DFT results

Calculations on C on As's site next to Si on B's site in cubic BAs in F-43m with HSE06 (remark: shallow levels aren't counted) yield a q (only stable state) of 0 e.

With HSE06, we obtain for B substituting for Ga complexed with H in an interstitial position in wurtzite gallium mononitride (remark: shallow levels aren't counted) a q (only stable state) of 1 e.